Calculated properties

At the DFT-r2SCAN level, HfIn2LaBa4O10 [P4/mmm] shows a total magnetic moment per atom of 0.00 μB per atom.

According to r²SCAN+rVV10, amorphous hafnium lutetium oxide (Lu/(Hf+Lu) = 0.25) (remark: a learned potential made the glass) has a harmonic heat capacity at 500 K of 0.311 J/g·K and a harmonic heat capacity at 600 K of 0.320 J/g·K.

According to r²SCAN+rVV10, the (510) facet of Hf5N2 [C2/c] has a surface energy of 2.33 J m-2.

At the DFT-r2SCAN level, Rh2MgYSi2 [P-3m1] shows a mean net atomic charge of Y from Bader analysis of 1.74 e, a mean net atomic charge of Mg from Bader analysis of 1.61 e, a mean net atomic charge of Rh from Bader analysis of -1.41 e and a mean net atomic charge of Si from Bader analysis of -0.26 e.

At the r²SCAN + spin-orbit coupling level, PtRhRuNi [I-4m2] shows a Rh orbital moment for magnetization along the b axis of 0.002 μ_B and a Pt orbital moment for magnetization along the b axis of 0.005 μ_B.

According to DFT-PBEsol, ordered Hf0.5Ti2.5Ga2 [P4/m] has a DOS near EF (about ±0.2 eV) of 1.066 states/eV per atom.

According to DFT-r2SCAN, ordered Hf0.25Ti0.75C [Pm-3m] has a plasma frequency ωp of 3.35 eV, an rms band velocity at the Fermi level of 6.22 ×10⁵ m/s and a ρλ of 28.6 ×10⁻¹⁶ Ω m².

According to DFT-r2SCAN, Sc4Co5Al [P4/mmm] has a density of states at the Fermi energy of 0.30 per eV per atom.

According to r²SCAN+rVV10, dinickel boride (211)/zirconium monosulfide (001) has a work per unit area to separate the interface into two free surfaces of 1.92 J m-2, a shortest interatomic distance across the interface of 2.18 Å and a ΔΦ (Ni2B relative to ZrS) of 1.93 eV.

At the PBE+D3 level, GaTi2 [P63/mmc] shows a spin magnetic moment μS on the titanium atom of 0.00 μ_B.

According to HSE06 with spin-orbit coupling where it matters, averaged at 300 K, over all directions, GaGeAs2 [P-3m1] (carriers: holes) has an avg. mh* at the HSE06 level of 0.24 m_e.

At the r²SCAN+DMFT at 600 K with a fixed double counting, paramagnetic level, Be4Ni3Co [R3] shows an Eg (DMFT, paramagnetic) of 0.0 eV, a DMFT mass renormalization of 1.28, a γ per formula unit (DMFT) of 9.9 mJ/(mol K²), a largest equal-time local moment ⟨m_z²⟩^(1/2) from dynamical mean-field theory (DMFT) of 1.27 μ_B and a maximum single-axis long-lived local moment of the paramagnetic phase from DMFT of 0.16 μ_B.

At the r²SCAN+rVV10 level, ZnBaGeSe4 [Ama2] (T/K = 300) shows a median group velocity vg of the heat carriers in the direction of maximum thermal conductivity of 1.4 km s⁻¹ and a median relaxation time of heat-carrying phonons along the highest-κ direction of 14 ps.

At the r²SCAN+rVV10 level, Y4SiSb2 [I-42d] shows a shear modulus of 38.9 GPa, a Young's modulus E of 98.5 GPa, a Poisson's coefficient ν of 0.27, a mass per unit volume of 5.61 g/cm^3, a bulk modulus of 70.4 GPa and a universal anisotropy index A^U of 0.41.

At the DFT-r2SCAN level, aluminium monotelluride (AlTe) [C2/m] (lattice fixed to that of GaTe) (remark: doubtful) shows a conduction-band effective mass of 0.46 m_e.

At the DFT-PBEsol level, rock-salt niobium(IV) carbide (+2.25% uniaxial deformation along [111]) shows a frequency of the lowest Γ-point optical mode (negative values denote imaginary frequencies) of 527.8 cm⁻¹.

According to HSE06 + spin-orbit coupling, p-type carriers in lead palladium oxide (PbPdO2) [Imma] has a thermopower at 900 K for a doping level of 1e+18 cm⁻³ of 487 uV/K, a thermopower at 900 K for a doping level of 1e+19 cm⁻³ of 328 uV/K and a thermopower at 900 K for a doping level of 1e+20 cm⁻³ of 152 uV/K.

According to phonons at Γ and the response to a field (r²SCAN), In2Ag2Te3Se [C2] (temperature: 900, bands: hse06, carriers: holes, doping: 19) has a static dielectric constant used in AMSET of 12.3 and an effective polar phonon frequency in energy units of 20 meV.

According to DFT-r2SCAN, the (100) facet of Sn2Pd2Nd [P4/nmm] has an E_vac − EF of 4.17 eV.

According to DFT-r2SCAN, YCs4F7 [C2/m] has an effective mass of electrons along the crystallographic b axis of 0.49 m_e, an electron mass 11° off the ab-plane normal of 0.61 m_e and an electron effective mass me* at 11° from a of 0.71 m_e.

At the RPA+ on r²SCAN's orbitals level, V migration by the interstitial mechanism in SnO2 (rutile, charge +3, unpaired electrons: 2) (remark: this method missed its lab check) shows a migration energy Em parallel to [0 0 1] of 0.85 eV.

At the r²SCAN+rVV10 level, Y8NTe3S3 [R-3m] shows a perceptual lightness L* of 71, a CIE 1976 a* coordinate of 1, a color parameter b* of 13 and a chroma (C*ab) of 13.

At the DFT-r2SCAN level, Li_i-In_Hf in monoclinic hafnium dioxide [P21/c] (remark: some electrons of In_Hf–Li_i(-2) may be the host's own; some electrons of Li_i(-1) may be the host's own) shows a binding energy Eb for In_Hf^{-} + Li_i^{-} ⇌ (In_Hf-Li_i)^{2-} (> 0 is attractive) of 0.24 eV.

At the PBEsol+SOC level, PbCs2H4 [I4/mmm] (remark: doubtful: the gap is so narrow that the bands may be crossed or inverted) shows a computed Eg (direct) of 0.274 eV.